Computed values

According to PBEsol, tetragonal CuInSb in #129 has a cell volume of 130.2 Å³ and a number of atoms in the cell of 6.
According to r2SCAN, monoclinic Pt₂Ni₃Al₅ in #10 has a volume of the unit cell (10 atoms) of 128.3 Å³ and a volume per atom of 12.83 Å³.
At the PET-MAD-S 1.6 (machine-learned potential) level, monoclinic Cd₄SSeTe₂ in #10 shows a volume of the unit cell of 198.2 Å³ and a number of formula units Z of 1.
At the r2SCAN level, monoclinic magnesium metavanadate (MgV₂O₆) in #12 (remark: doubtful: this method may have relaxed the cell to another structure than the given one) shows a unit cell volume of 233.1 Å³ and a number of formula units Z of 2.